Calculated properties

[r²SCAN+rVV10] Cl6RbRu (R-3m): Vzz(Rb) = -1.49 ×10²¹ V/m², ηQ(Rb) = 0.00, Rb quadrupolar coupling magnitude = 4.81 MHz, highest pure quadrupole resonance frequency of rubidium = 2.40 MHz, Vzz(Ru) = 1.24 ×10²¹ V/m², ηQ(Ru) = 0.00
[r²SCAN+rVV10] C18H20CuN4O6 (P-1): Vzz(Cu) = -5.70 ×10²¹ V/m², ηQ(Cu) = 0.28, Cu quadrupolar coupling magnitude = 30.3 MHz, highest pure quadrupole resonance frequency of copper = 15.3 MHz
[DFT-r2SCAN] AcN6W2Y (C2/c): Vzz(Y) = 4.88 ×10²¹ V/m², ηQ(Y) = 0.73, Vzz(Ac) = 35.1 ×10²¹ V/m², ηQ(Ac) = 0.50, Vzz(W) = 15.5 ×10²¹ V/m², ηQ(W) = 0.39
[r²SCAN+rVV10] AgLaSe3Sr (Cmcm): Vzz(Ag) = 2.93 ×10²¹ V/m², ηQ(Ag) = 0.42, Vzz(Sr) = -3.13 ×10²¹ V/m², ηQ(Sr) = 0.32, Sr quadrupolar coupling magnitude = 23.1 MHz, highest pure quadrupole resonance frequency of strontium = 3.81 MHz
[r²SCAN+U+rVV10] ClCs2I5V (Cm): Vzz(Cs) = -1.95 ×10²¹ V/m², ηQ(Cs) = 0.88, Cs quadrupolar coupling magnitude = 0.162 MHz, highest pure quadrupole resonance frequency of cesium = 0.032 MHz, Vzz(V) = -5.06 ×10²¹ V/m², ηQ(V) = 0.67
[DFT-r2SCAN] In3Rh3Sn (R-3m): Vzz(Sn) = 15.0 ×10²¹ V/m², ηQ(Sn) = 0.00
[DFT-r2SCAN] CrB-type PtTh: Vzz(Th) = -3.90 ×10²¹ V/m², Th quadrupolar coupling magnitude = 293 MHz, highest pure quadrupole resonance frequency of thorium = 87.9 MHz
[DFT-r2SCAN] Zr6BSb2 (P-62m): Vzz(B) = -0.86 ×10²¹ V/m², ηQ(B) = 0.00, B quadrupolar coupling magnitude = 0.842 MHz, highest pure quadrupole resonance frequency of boron = 0.421 MHz, Vzz(Sb) = 0.55 ×10²¹ V/m², ηQ(Sb) = 0.00
[r²SCAN+rVV10] Gd6NiTe2 (P-62m): Vzz(Ni) = 6.60 ×10²¹ V/m², ηQ(Ni) = 0.00, Ni quadrupolar coupling magnitude = 25.8 MHz, highest pure quadrupole resonance frequency of nickel = 12.9 MHz, Vzz(Te) = -8.45 ×10²¹ V/m², ηQ(Te) = 0.00
[r²SCAN+rVV10] HgRbSnTe3 (Cmcm): Vzz(Rb) = 1.22 ×10²¹ V/m², Rb quadrupolar coupling magnitude = 3.93 MHz, highest pure quadrupole resonance frequency of rubidium = 1.96 MHz, Vzz(Sn) = 4.53 ×10²¹ V/m², ηQ(Sn) = 0.13
[DFT-r2SCAN] Ni2In9 (P2/m): Vzz(Ni) = -1.08 ×10²¹ V/m², ηQ(Ni) = 0.31, Ni quadrupolar coupling magnitude = 4.22 MHz, highest pure quadrupole resonance frequency of nickel = 2.14 MHz
[r²SCAN+rVV10] C10H16BrCuN4S2 (C2/c): Vzz(Cu) = 7.92 ×10²¹ V/m², ηQ(Cu) = 0.53, Cu quadrupolar coupling magnitude = 42.1 MHz, highest pure quadrupole resonance frequency of copper = 22.0 MHz, Vzz(S) = 22.0 ×10²¹ V/m², ηQ(S) = 0.52
[DFT-r2SCAN] AuBi (Cmcm): Vzz(Bi) = -8.22 ×10²¹ V/m², ηQ(Bi) = 0.06, Bi quadrupolar coupling magnitude = 83.9 MHz, highest pure quadrupole resonance frequency of bismuth = 14.0 MHz
[DFT-r2SCAN] AlCa2FO9Si2Ti (P-1): Vzz(F) = 8.90 ×10²¹ V/m², ηQ(F) = 0.57
[DFT-r2SCAN] BaCoP2Ru (I-4m2): Vzz(P) = -1.60 ×10²¹ V/m², ηQ(P) = 0.89
[DFT-r2SCAN] K2MnRh2S6 (C2/m): Vzz(K) = -2.71 ×10²¹ V/m², ηQ(K) = 0.09, K quadrupolar coupling magnitude = 3.95 MHz, highest pure quadrupole resonance frequency of potassium = 1.98 MHz, Vzz(Mn) = 1.89 ×10²¹ V/m², ηQ(Mn) = 0.19
[DFT-r2SCAN] B3Co10W (Fm-3m): Vzz(W) = 0.00 ×10²¹ V/m², Vzz(B) = 0.19 ×10²¹ V/m², ηQ(B) = 0.00, B quadrupolar coupling magnitude = 0.184 MHz, highest pure quadrupole resonance frequency of boron = 0.092 MHz
[DFT-r2SCAN] AgBaSn3 (I4mm): Vzz(Ba) = 1.30 ×10²¹ V/m², ηQ(Ba) = 0.00, Ba quadrupolar coupling magnitude = 7.43 MHz, highest pure quadrupole resonance frequency of barium = 3.71 MHz, Vzz(Ag) = -1.43 ×10²¹ V/m², ηQ(Ag) = 0.00
[r²SCAN+rVV10] C3H5Cl3MnN2 (C2/c): Vzz(Mn) = -1.78 ×10²¹ V/m², ηQ(Mn) = 0.61, Mn quadrupolar coupling magnitude = 14.2 MHz, highest pure quadrupole resonance frequency of manganese = 4.01 MHz
[r²SCAN+rVV10] CuRbSeTe2Ti (P21/m): Vzz(Se) = -5.28 ×10²¹ V/m², ηQ(Se) = 0.21
[DFT-r2SCAN] Nb4PtTa (P21/m): Vzz(Ta) = 13.4 ×10²¹ V/m², Ta quadrupolar coupling magnitude = 1027 MHz, highest pure quadrupole resonance frequency of tantalum = 219 MHz
[DFT-r2SCAN] Pd13Al2 (P-1): Vzz(Al) = -0.65 ×10²¹ V/m², ηQ(Al) = 0.47, Al quadrupolar coupling magnitude = 2.31 MHz, highest pure quadrupole resonance frequency of aluminum = 0.666 MHz
[r²SCAN+rVV10] Cl8Na2Pb3 (C2/m): Vzz(Na) = 0.48 ×10²¹ V/m², ηQ(Na) = 0.61, Na quadrupolar coupling magnitude = 1.21 MHz, highest pure quadrupole resonance frequency of sodium = 0.641 MHz
[r²SCAN+rVV10] C12H26S2 (P-1): Vzz(S) = -24.0 ×10²¹ V/m², ηQ(S) = 0.65, S quadrupolar coupling magnitude = 40.2 MHz, highest pure quadrupole resonance frequency of sulfur = 21.5 MHz
[DFT-r2SCAN] Ba2Cu3GdO7 (Pmmm): Vzz(Ba) = -10.3 ×10²¹ V/m², ηQ(Ba) = 0.94, Ba quadrupolar coupling magnitude = 58.7 MHz, highest pure quadrupole resonance frequency of barium = 33.4 MHz, Vzz(Gd) = -6.48 ×10²¹ V/m², ηQ(Gd) = 0.51
[r²SCAN+U] FeHfO12S3 (Cc): Vzz(Fe) = 20.5 ×10²¹ V/m², ηQ(Fe) = 0.16, Vzz(Hf) = -1.84 ×10²¹ V/m², ηQ(Hf) = 0.26, Hf quadrupolar coupling magnitude = 150 MHz, highest pure quadrupole resonance frequency of hafnium = 32.0 MHz
[DFT-r2SCAN] CaLa3Sn2 (Ibam): Vzz(Ca) = -2.34 ×10²¹ V/m², ηQ(Ca) = 0.05, Ca quadrupolar coupling magnitude = 2.31 MHz, highest pure quadrupole resonance frequency of calcium = 0.494 MHz, Vzz(Sn) = 3.70 ×10²¹ V/m², ηQ(Sn) = 0.15
[DFT-r2SCAN] Co2GePt2Si (P4mm): Vzz(Co) = -3.10 ×10²¹ V/m², ηQ(Co) = 0.72, Co quadrupolar coupling magnitude = 31.5 MHz, highest pure quadrupole resonance frequency of cobalt = 6.37 MHz, Vzz(Ge) = -3.35 ×10²¹ V/m², ηQ(Ge) = 0.00
[r²SCAN+rVV10] Bi3Pt2 (R-3c): Vzz(Bi) = 25.0 ×10²¹ V/m², ηQ(Bi) = 0.69, Bi quadrupolar coupling magnitude = 255 MHz, highest pure quadrupole resonance frequency of bismuth = 40.8 MHz
[DFT-r2SCAN] AgHf2TeO8 (Cmmm): Vzz(Ag) = 12.0 ×10²¹ V/m², ηQ(Ag) = 0.22, Vzz(Hf) = 21.5 ×10²¹ V/m², ηQ(Hf) = 0.28, Hf quadrupolar coupling magnitude = 1754 MHz, highest pure quadrupole resonance frequency of hafnium = 373 MHz
[DFT-r2SCAN] Ni2PtZn4 (I4/mmm): Vzz(Ni) = -2.22 ×10²¹ V/m², ηQ(Ni) = 0.47, Ni quadrupolar coupling magnitude = 8.68 MHz, highest pure quadrupole resonance frequency of nickel = 4.49 MHz, Vzz(Zn) = 8.08 ×10²¹ V/m², ηQ(Zn) = 0.81
[r²SCAN+rVV10] CaY3As4 (P2/c): Vzz(Ca) = 0.09 ×10²¹ V/m², ηQ(Ca) = 0.09, Ca quadrupolar coupling magnitude = 0.084 MHz, highest pure quadrupole resonance frequency of calcium = 0.018 MHz